{"compound": "Li2CuF4", "space_group": "Cmce", "method": "r²SCAN", "formation energy with respect to competing phases [meV/atom]": 42}